DFT results

* CuMoTe2S6 (P21/m): r2SCAN+rVV10 magnetic moment 0.00 μB/formula unit
* AsCa2Te (C2/m, no. 12): r²SCAN magnetic moment 0.00 μB/formula unit
* MgIrSn2 (Cmcm): optB86b-vdW magnetic moment 0.00 μB/formula unit
* HfVN2 (P4/mmm): GGA-PBE (remark: not the ground state) magnetic moment 1.53 μB/formula unit
* BFeMn (Fmmm, no. 69): revTPSS magnetic moment 2.96 μB/formula unit
* Al3B6Mo4Y2 (R-3m, no. 166): r2SCAN+rVV10 magnetic moment 0.00 μB/formula unit
* CoMn2O3S3 (Cm, no. 8): HSE12s (remark: another spin order may be lower) magnetic moment 5.33 μB/formula unit
* CsN16Si8TiW3 (P-6m2, no. 187): r²SCAN magnetic moment 0.00 μB/formula unit